| Crystal | Space group | Functional | Net magnetic moment [μB per formula unit] |
|---|---|---|---|
| Sr3Fe2O5Cl2 | I4/mmm | r²SCAN+U+rVV10 | 0.00 |